DFT results

Crystal	Symmetry	Theory	Remark	Result
orthorhombic ScRh2Si	Cmcm	r²SCAN	-	conventional cell volume 238.2 Å³; number of atoms in the cell 16; volume per atom 14.89 Å³
tetragonal FeCoPd	I4mm	EAM (force field)	doubtful: it relaxed to a cell whose proportions differ from the given one's by over 8%	unit-cell volume 75.72 Å³; number of formula units Z 2; volume per atom 12.62 Å³